formula, space group, case, functional, result
Ca3Hg5Fe2O10, Cm, -, r²SCAN+U, density 7.32 g/cm³; energy above competing phases 81 meV/atom
In2GaN3, P-3m1, on the lattice of In2AlN3, PBEsol, mean distance to the nearest neighbour 2.208 Å; mean distance from the Ga site to its 6 nearest neighbours 2.150 Å